Task: estimate the r²SCAN shifted to the HSE06 gap result for TaVRu2Sb2 [Pm].
Answer: computed E_onset − Eg 0.58 eV, photon energy at which the direct absorption coefficient reaches 10 μm⁻¹ 2.02 eV, optical absorption coefficient for vertical transitions at a wavelength of 589 nm 22 per μm and ideal solar conversion efficiency of a 0.5 micron thick PV cell without phonon-assisted absorption 18.1 %